DFT results

compound  space group  theory  mean distance from Se to its 6 nearest neighbours [Å]  mean distance from Te to its 6 nearest neighbours [Å]
Pb$_{4}$Cd$_{2}$Te$_{5}$Se  C2/m  DFT (r2SCAN)  3.089  3.189